DFT results

* Sb4SiTe7 (P-3m1), holes: HSE06 + spin-orbit coupling Seebeck coefficient at 300 K (doping 1e+18 per cm³) 181 μV/K, Seebeck coefficient at 300 K (doping 1e+19 per cm³) 118 μV/K, Seebeck coefficient at 300 K (doping 1e+20 per cm³) 116 μV/K